{"compound": "2H-WS2", "space_group": "P63/mmc", "system": "H interstitial defect (H_i), at the chemical potential limit most favorable to the defect", "method": "r²SCAN+rVV10 with HSE06 band edges", "defect formation energy of the +1 charge state for EF at the valence band edge [eV]": 1.55, "defect formation energy of the 0 charge state for EF at the valence band edge [eV]": 2.56, "defect formation energy of the -1 charge state for EF at the valence band edge [eV]": 4.28}
{"compound": "largely disordered Ti3Tl electrode on amorphous ZrO2, with 2 O/nm² at the interface", "method": "r²SCAN with HSE06 band edges", "remark": "a learned potential made the glass; doubtful", "Schottky barrier height for holes [eV]": 4.294}
{"compound": "HfNiPd2", "space_group": "P4/mmm", "method": "r²SCAN", "unscreened plasma energy of the conduction electrons [eV]": 2.57, "smallest principal value of unscreened ħω_p [eV]": 2.49, "position of the lowest plasmon resonance [eV]": 14.69, "solar absorptivity of the opaque material [%]": 44, "luminous transmittance of a 10 nm thick film [%]": 9, "spectral width of the indefinite-permittivity range [eV]": 0.00}
{"compound": "tetragonal Si2C (100) surface", "space_group": "I-4m2", "system": "4.9 Å thick film", "method": "r²SCAN", "surface energy σ [J/m^2]": 1.86}
{"compound": "triclinic C9H20ClO3PV", "space_group": "P-1", "method": "HSE", "calculated minimum vertical gap between the valence and conduction bands [eV]": 4.53}
{"compound": "Ba3ZnON2", "space_group": "P4/mmm", "system": "holes", "method": "HSE06 + SOC", "(PF/τ)_max (300 K) [×10¹⁰ W/(m K² s)]": 20, "(PF/τ)_max (600 K) [×10¹⁰ W/(m K² s)]": 58, "(PF/τ)_max (900 K) [×10¹⁰ W/(m K² s)]": 86}
{"compound": "tetragonal HfTi2AlC", "space_group": "P4/mmm", "method": "r²SCAN", "Hf 5d PDOS per atom integrated over occupied states": 3.1, "occupied Hf 5d band center relative to the Fermi level [eV]": -2.75, "Ti 3d PDOS per atom integrated over occupied states": 2.8, "occupied Ti 3d band center relative to the Fermi level [eV]": -2.12, "Al 3p PDOS per atom integrated over occupied states": 2.5, "occupied Al 3p band center relative to the Fermi level [eV]": -2.52}
{"compound": "RbFeU2S4", "space_group": "Cmcm", "method": "r²SCAN", "energy above hull (E_hull) [meV per atom]": 72, "cohesive energy [eV/atom]": 5.06, "density [g/cm^3]": 6.43, "spin-orbit-corrected formation energy per atom [eV/atom]": -1.520}
{"compound": "cubic Cs4RbZn3F12", "space_group": "Im-3m", "method": "HSE", "calculated energy band gap [eV]": 0.00}
{"compound": "orthorhombic Ta2Pd3Se8", "space_group": "Pbam", "system": "As dopant on a Se site (As_Se), 4g (0.03, 0.84, 0)", "method": "r²SCAN with HSE06 band edges", "zero-phonon line for electron capture in charge state 0 [eV]": 0.75, "Franck–Condon shift for electron capture at charge 0 [eV]": 0.09, "peak emission energy Eem for electron capture at charge 0 (if radiative) [eV]": 0.65, "PL band width W(300 K) for electron capture by the 0 state [eV]": 0.16}
{"compound": "AuF", "space_group": "Pnma", "system": "at 300 K", "method": "r²SCAN+rVV10", "median vg (heat carriers, highest-κ direction) [km s⁻¹]": 1.8, "median lifetime of heat-carrying phonons along the direction of highest thermal conductivity [ps]": 12}
{"compound": "triclinic PdNiAuIn", "space_group": "P-1", "method": "HSE", "calculated energy band gap [eV]": 0.00}
{"compound": "PdCl2", "space_group": "P21/c", "method": "r²SCAN+rVV10", "layer height h from lowest to highest nucleus [Å]": 2.74, "interlayer spacing in the crystal [Å]": 5.26, "min. interlayer contact length [Å]": 3.53}
{"compound": "monoclinic Sr3Ca2Rh2", "space_group": "C2/m", "method": "r²SCAN", "450 nm reflectance [%]": 49, "550 nm reflectance [%]": 49, "633 nm reflectance [%]": 54, "650 nm reflectance [%]": 55}
{"compound": "1T-SnSe2", "space_group": "P-3m1", "system": "neutral Se vacancy defect (Vac_Se), selenium-rich environment", "method": "r²SCAN+rVV10", "formation energy before geometry optimization [eV]": 2.24, "variation of the total magnetic moment [μ_B]": 0.0}
{"compound": "tetragonal Sr4CaMg", "space_group": "P4/mmm", "method": "r²SCAN", "cohesive energy [eV/atom]": 1.83, "density [g/cm^3]": 2.40}